Crystal, Space group, Method, Result
MnFeHfN₃, Cmc2₁, DFT (r2SCAN), cell volume V (Z = 4) 283.9 Å³
ZrMoN, Pmn2₁, DFT-PBEsol, volume of the unit cell (Z = 2) 80.77 Å³; volume per atom 13.46 Å³
SnSi₂O₆, C2, rigid-ion Morse (force field), cell volume V (Z = 2) 266.8 Å³
Zn3N2, C2/m, HSEsol, volume of the unit cell 320.9 Å³; number of atoms in the cell 30; volume per atom 10.70 Å³
KWO₃, Pm3̄m, DFT (r2SCAN), volume of the conventional unit cell 60.40 Å³; number of formula units Z 1
FePt₂Ni, C2/m, EAM (force field), volume of the conventional unit cell 101.8 Å³; number of atoms in the cell 8
Ca₂ZrTiO₆, Fm3̄m, DFT-PBEsol, unit cell volume 499.8 Å³; number of formula units Z 4
RbSr₂TaO₅, Immm, hybrid DFT (HSE06), unit cell volume 289.1 Å³; number of formula units Z 2